{"compound": "trigonal NiIrRu2", "space_group": "P3m1", "method": "PBE", "wavenumber of the lowest-lying optical phonon at the Brillouin zone centre (negative if imaginary) [cm^-1]": 104.4}
{"compound": "rhombohedral sodium azide", "space_group": "R-3m", "system": "started as R-3m", "method": "PET-OMat-S (machine-learned potential)", "wavenumber of the lowest-lying optical phonon at the Brillouin zone centre (negative if imaginary) [cm^-1]": 120.3}
{"compound": "trigonal NbTaN", "space_group": "P3m1", "method": "SevenNet-l3i5 (machine-learned potential)", "wavenumber of the lowest-lying optical phonon at the Brillouin zone centre (negative if imaginary) [cm^-1]": 114.0}
{"compound": "trigonal SnTiSe4", "space_group": "P3m1", "system": "+0.75% uniaxial strain along [0001]", "method": "LDA", "wavenumber of the lowest-lying optical phonon at the Brillouin zone centre (negative if imaginary) [cm^-1]": 19.02}
{"compound": "AuCu3-type In3Y", "method": "r2SCAN", "wavenumber of the lowest-lying optical phonon at the Brillouin zone centre (negative if imaginary) [cm^-1]": 91.45, "EPC constant λ": 0.497, "electron mean free path λ (300 K) [nm]": 9.419}
{"compound": "Ti2HfC3", "space_group": "I4/mmm", "method": "LDA", "wavenumber of the lowest-lying optical phonon at the Brillouin zone centre (negative if imaginary) [cm^-1]": 183.0}
{"compound": "tetragonal TiSiC2", "space_group": "P-4m2", "method": "PET-MAD-S 1.6 (machine-learned potential)", "wavenumber of the lowest-lying optical phonon at the Brillouin zone centre (negative if imaginary) [cm^-1]": 293.2}
{"compound": "cubic WTi", "space_group": "Pm-3m", "system": "+1.2% uniaxial strain along [111]", "method": "PBE", "wavenumber of the lowest-lying optical phonon at the Brillouin zone centre (negative if imaginary) [cm^-1]": 234.9}
{"compound": "D022 tantalum trialuminide", "space_group": "I4/mmm", "system": "-3.6% biaxial strain in the (110) plane, other dimensions held", "method": "PBEsol", "wavenumber of the lowest-lying optical phonon at the Brillouin zone centre (negative if imaginary) [cm^-1]": 182.7}
{"compound": "trigonal Ti2HfCN2", "space_group": "P3m1", "method": "PBEsol", "wavenumber of the lowest-lying optical phonon at the Brillouin zone centre (negative if imaginary) [cm^-1]": 143.3, "ab-plane electron-phonon resistivity at 300 K [μΩ·cm]": 20.92, "c-axis electron-phonon resistivity at 300 K [μΩ·cm]": 20.87, "EPC constant λ": 0.620, "electron mean free path λ (300 K) [nm]": 4.711}
{"compound": "hexagonal HfGeN2", "space_group": "P-6m2", "method": "r2SCAN", "wavenumber of the lowest-lying optical phonon at the Brillouin zone centre (negative if imaginary) [cm^-1]": -304.2}
{"compound": "trigonal ordered In0.25Al0.75N", "space_group": "P3m1", "system": "at 5 GPa", "method": "PBEsol", "wavenumber of the lowest-lying optical phonon at the Brillouin zone centre (negative if imaginary) [cm^-1]": 92.45, "mean clamped-ion dielectric constant": 5.302, "directionally averaged long-wavelength refractive index": 2.303}